r2SCAN meta-GGA predicts that Y4Ir3Au in P4/mmm (at 6 GPa) has a unit-cell parameter a of 3.348 angstrom, a cell parameter along the c axis of 14.15 angstrom, a crystallographic density Dx of 11.82 g/cm3, a ⟨dNN⟩ of 2.927 angstrom, a shortest Y–neighbor distance in the first coordination shell of 2.899 angstrom and a maximum distance from Y to its first-shell neighbors of 3.428 angstrom.
r2SCAN+rVV10 gives the (01-15) surface of AgSn2TeS3 in R-3m (ending in half a plane of Sn over 2 S, from the bulk band edges) an E_vac − E_CBM of 5.30 eV.
r2SCAN meta-GGA predicts that trigonal strontium platinum iridium oxide SrPtIrO₆ in P312 has an AFM–PM transition temperature TN of 113 K, a mean-field estimate of the ordering temperature of 152 K, a Weiss temperature of 95 K, a magnon bandwidth W of 37 meV, a maximum magnon velocity v_max of 6.1 km/s and a slowest spin-wave velocity vsw of 4.0 km/s.
r2SCAN meta-GGA gives TbFe2Si2 in I4/mmm a modulus of rigidity (G) of 72.6 GPa, a modulus of elasticity of 184 GPa, a Poisson's ratio ν of 0.27, a crystallographic density Dx of 6.94 g/cm3, an incompressibility K of 131 GPa and a universal anisotropy of 0.45.
HSE06 hybrid DFT gives substitutional S on the C site at the TiC(111)/4H-SiC(0001) interface (3.05×10¹⁴/cm²) (remark: the cell has a built-in field; a lone dopant may differ; an idealized interface; the same calculation in r2SCAN failed its lab check on Si and Ge) an n-type Schottky barrier ΦBn of 1.17 eV and a barrier height for hole injection from the contact of 1.97 eV.
r2SCAN+rVV10 gives monoclinic ClS₂TlZr in P2₁/m an energy above the ground-state hull of 5 meV/atom, a cohesive energy (E_coh) of 4.72 eV/atom, a crystallographic density Dx of 5.04 g/cm3 and an E_form (SOC) of -1.525 eV/atom.
HSE06 hybrid DFT predicts that the point defect W_In in glassy InGaZnO (atomic ratio In:Ga:Zn:O = 14.3:14.3:14.3:57.1) (site-averaged) (remark: this method failed its lab check; a learned potential made the glass) has an Anderson effective correlation energy U for the +2 charge state of 0.70 eV.
r2SCAN meta-GGA gives tetragonal hafnium zirconium germanide HfZr₂Ge₂ in P4/mbm an elastic tensor component C11 of 266 GPa, an elastic tensor component C12 of 63.4 GPa, an elastic tensor component C13 of 87.3 GPa, an elastic tensor component C33 of 205 GPa, an elastic tensor component C44 of 105 GPa and an elastic tensor component C66 of 77.0 GPa.
r2SCAN with HSE06 band edges predicts that the point defect Cr_Zn in tetragonal ordered Hg₀.₅Cd₀.₂₅Zn₀.₂₅S in I4̄2m (remark: further charges may be stable) has an unpaired-spin count for q = +2 of 2, an unpaired-spin count for q = +1 of 3 and an unpaired-spin count for q = 0 of 4.
r2SCAN meta-GGA predicts that hexagonal intermetallic SrPd₃Cu₂ in P6/mmm has an elastic tensor component C11 of 170 GPa, an elastic tensor component C12 of 75.0 GPa, an elastic tensor component C13 of 81.5 GPa, an elastic tensor component C33 of 211 GPa and an elastic tensor component C44 of 50.2 GPa.
PBE0 predicts that Al on Hf's site next to Si on Hf's site in HfZrO4 in Pc (an ordered alloy) (remark: the host may rearrange around Al_Hf–Si_Hf(+1); the host may rearrange around Al_Hf–Si_Hf(+2)) has a (2+/+) charge transition level above the VBM of 1.04 eV.
r2SCAN meta-GGA predicts that Ni5GaBi in P4/mmm has a CIELAB lightness of 83, a CIELAB a* (+ red, − green) of 0.00, a b* value of 10 and a C*ab of 10.